Computed values

At the DFT-r2SCAN level, As1 Pd8 Si2 [C2/m] shows a CIE 1976 lightness of 78, an a* value of -2, a b* coordinate in CIELAB colour space of 4 and a chroma in the CIE L*a*b* colour space of 4.
According to DFT-r2SCAN, Cu1 Sc1 Sn2 [Cmcm] has a total DOS at the Fermi energy calculated with SOC of 0.37 per eV per atom.
At the DFT-r2SCAN level, As1 Ca2 O8 Re1 [I-4] shows a formation energy of -2.36 eV atom⁻¹.
According to r2SCAN+rVV10, Ba2 Cr4 Ge1 Se10 [P-1] has a closest Ge–Se contact distance of 2.34 Å, a closest Cr–Se contact distance of 2.48 Å and a closest Ba–Se contact distance of 3.25 Å.
According to HSE06 with spin–orbit coupling, In0.75Ga0.25P/InP on InP(001) has a conduction band discontinuity ΔEc (positive if higher in InP) of -0.042 eV, a valence band discontinuity ΔEv (positive if higher in In0.75Ga0.25P) of 0.089 eV, a calculated bandgap of In0.75Ga0.25P of 1.337 eV and a calculated bandgap of InP of 1.384 eV.
At the DFT-r2SCAN level, Ca2 N1 [R-3m] (spin-orbit: if heavy) shows a r2SCAN resistivity of a square wire of width 8 nm at 300 K, including any spin-orbit correction of 26.1 micro-ohm cm.
At the HSE12s level, Au1 Cd1 Ni2 [P4/mmm] (remark: without LO-TO splitting) shows a maximum zone-center phonon frequency (no LO-TO splitting) of 216 cm-1.
At the DFT-r2SCAN level, B1 Ca1 N1 Ru1 [P4/nmm] shows a wavelength at the reflectance minimum of 530 nm and a R_min at the reflectivity dip of 46 %.
At the DFT-PBEsol level, As1 Au1 Ba1 Ca1 [F-43m] shows a formation energy of -0.91 eV atom⁻¹.
According to DFT-r2SCAN, Zr2Ni3RhSi4 [P-4m2] has a G of 85.0 GPa, an E-modulus of 222 GPa, a Poisson coefficient of 0.31, a ρ_calc of 6.85 g/cm3, a bulk modulus of elasticity of 190 GPa and a Ranganathan–Ostoja-Starzewski anisotropy index of 0.30.
According to HISS, Cr1 Mn1 Nb2 [Fm-3m] (-1% [001] uniaxial strain) has a cell volume per atom of 14.2 Å^3/atom.
According to r2SCAN+rVV10, ordered MgBr0.5I1.5 [Pm] has a formation energy of -1.59 eV atom⁻¹.